When Mg4PdAg3 (P4/mmm) is calculated with DFT-r2SCAN, the G is 31.3 GPa, the elastic modulus is 82.6 GPa, the transverse contraction ratio is 0.32, the ρ_calc is 6.27 g/cm3, the bulk modulus under hydrostatic loading is 76.7 GPa and the universal anisotropy index (5G_V/GR + KV/KR − 6) is 2.8. We ran DFT-PBEsol on a neutral niobium vacancy in NbYN₂ (No. 62) (32-atom supercell) and found that its density of states within about 0.4 eV of the Fermi energy is 0.289 states/eV per atom. When FeGeSi₃₀ (No. 1) is calculated with DFT-HSE06, the calculated band gap including spin-orbit coupling is 1.22 eV. When Zn2Pt2O7 (Fd-3m) is calculated with DFT-r2SCAN, the dNN(Pt–O) is 1.95 Å and the dNN(Zn–O) is 2.13 Å.